DFT results

Compound & Symmetry & Theory & Result \\
\hline
C2H5N3NaO4PS & P-1 & r2SCAN+rVV10 & in-plane electron effective mass 3.6 m_e; electron DOS effective mass 6.8 m_e; Nc at 300 K 4.4e+20 cm^-3; energy offset of the second conduction band from the first 0.28 eV; effective mass (holes) 33 m_e; intralayer hole effective mass 26 m_e \\
bismuthyl nitrate & Pcca & r2SCAN+rVV10 & in-plane electron effective mass 1.4 m_e; electron DOS effective mass 3.4 m_e; Nc at 300 K 1.6e+20 cm^-3; energy offset of the second conduction band from the first 0.08 eV; effective mass (holes) 6.0 m_e; intralayer hole effective mass 6.3 m_e \\
C6H16Ag2Br4N2 & P2_1/c & r2SCAN+rVV10 & in-plane electron effective mass 0.69 m_e; electron DOS effective mass 0.72 m_e; Nc at 300 K 1.5e+19 cm^-3; energy offset of the second conduction band from the first 0.66 eV; effective mass (holes) 4.5 m_e; intralayer hole effective mass 3.1 m_e \\
CuTaPS5 & P-1 & r2SCAN+rVV10 & in-plane electron effective mass 1.1 m_e; electron DOS effective mass 1.8 m_e; Nc at 300 K 6.2e+19 cm^-3; energy offset of the second conduction band from the first 0.04 eV; effective mass (holes) 3.0 m_e; intralayer hole effective mass 5.6 m_e \\
NpSnCl5 & P2_1/m & r2SCAN+rVV10 & in-plane electron effective mass 1.7 m_e; electron DOS effective mass 2.2 m_e; Nc at 300 K 8.4e+19 cm^-3; energy separation to the next conduction band of the same spin 0.05 eV; valence band DOS mass 19 m_e; effective density of states for holes at T = 300 K 2.1e+21 cm^-3 \\
Co2ClF3 & C2/m & r2SCAN+U+rVV10 & in-plane electron effective mass 29 m_e; electron DOS effective mass 28 m_e; Nc at 300 K 3.7e+21 cm^-3; energy separation to the next conduction band of the same spin 0.00 eV; effective mass (holes) 1.7 m_e; intralayer hole effective mass 1.1 m_e \\
copper metasilicate & Pmma & r2SCAN+rVV10 & in-plane electron effective mass 7.8 m_e; electron DOS effective mass 9.8 m_e; Nc at 300 K 7.7e+20 cm^-3; energy separation to the next conduction band of the same spin 0.00 eV; effective mass (holes) 8.8 m_e; intralayer hole effective mass 6.1 m_e \\
C9H9NNaO7PS & P-1 & r2SCAN+rVV10 & in-plane electron effective mass 12 m_e; electron DOS effective mass 4.8 m_e; Nc at 300 K 2.6e+20 cm^-3; energy offset of the second conduction band from the first 0.23 eV; effective mass (holes) 2.7 m_e; intralayer hole effective mass 1.9 m_e \\